Calculated properties

We ran r2SCAN on orthorhombic Cs3AuGe4 [#59] and found that its D_calc is 5.00 g/cm^3, its energy above the convex hull of competing phases is -62 meV per atom and its cohesive energy is 2.97 eV/atom.

We ran r²SCAN+rVV10 on monoclinic Hg2AsP2Br [#15] and found that its D_calc is 7.23 g/cm^3, its energy above the convex hull of competing phases is 22 meV per atom and its cohesive energy is 2.38 eV/atom.

When CdMgSSe [R3m] is calculated with PBEsol, the D_calc is 4.055 g/cm^3, the mean nearest-neighbor separation is 2.494 angstrom, the lattice parameter a is 4.164 angstrom, the c lattice constant is 20.27 angstrom and the Mg-site bond length averaged over the 4 nearest neighbours is 2.525 angstrom.

When cubic ZrPdBi [#216] is calculated with r²SCAN+rVV10, the D_calc is 9.90 g/cm^3, the energy above the convex hull of competing phases is 141 meV per atom, the cohesive energy is 4.78 eV/atom and the total density of states (TDOS) at EF is 0.70 per eV per atom.